Mg2PdO4 (space group #65), calculated at 600 K
functional: DFT-r2SCAN
median group velocity vg of the heat carriers in the direction of maximum thermal conductivity: 3.8 km s⁻¹
median lifetime of heat-carrying phonons along the direction of highest thermal conductivity: 3.0 ps

BaGaAlS4 (space group #125), calculated at 600 K
functional: r2SCAN+rVV10
median group velocity vg of the heat carriers in the direction of maximum thermal conductivity: 2.9 km s⁻¹
median lifetime of heat-carrying phonons along the direction of highest thermal conductivity: 2.1 ps

SrPdTeO6 (space group #149), calculated at 600 K
functional: DFT-r2SCAN
median group velocity vg of the heat carriers in the direction of maximum thermal conductivity: 2.2 km s⁻¹
median lifetime of heat-carrying phonons along the direction of highest thermal conductivity: 5.6 ps

Rb2SrP2O6 (space group #12), calculated at 300 K
functional: DFT-r2SCAN
median vg (heat carriers): 2.2 km s⁻¹
median phonon scattering time for heat-carrying modes: 2.7 ps

MgSb2Se4 (space group #12), calculated at 300 K
functional: r2SCAN+rVV10
median heat-carrier speed in the least thermally conductive direction: 0.93 km s⁻¹
median relaxation time τ of the heat carriers in the most thermally resistive direction: 15 ps

RuO(PO4) (space group C2/c), at 600 K
functional: DFT-r2SCAN
median heat-carrier speed in the least thermally conductive direction: 2.0 km s⁻¹
median relaxation time τ of the heat carriers in the most thermally resistive direction: 1.9 ps

Sr4N2HBr (space group R-3m), at 300 K
functional: DFT-r2SCAN
median group velocity vg of the heat carriers in the direction of maximum thermal conductivity: 1.7 km s⁻¹
median lifetime of heat-carrying phonons along the direction of highest thermal conductivity: 6.8 ps

rubidium beryllium fluoroborate (space group #167), calculated at 300 K
functional: DFT-r2SCAN
median heat-carrier speed in the least thermally conductive direction: 1.5 km s⁻¹
median relaxation time τ of the heat carriers in the most thermally resistive direction: 6.5 ps